| formula | symmetry | functional | result |
|---|---|---|---|
| PdCoGeSi3 | R3m, no. 160 | DFT-r2SCAN | conventional cell volume (hexagonal axes) 262.8 Å³; number of atoms in the cell 18 |
| Nb2LaKO6 | C2/m, no. 12 | SevenNet-l3i5+D3(BJ) (machine-learned potential) | conventional cell volume (20 atoms) 360.1 Å³ |
| Zn2Te3I4 | P-3m1, no. 164 | r2SCAN+D4 | conventional cell volume 301.2 Å³; number of formula units Z 1 |
| Cs2PbF6 | P-3m1 | HISS | conventional cell volume 183.3 Å³; number of formula units Z 1 |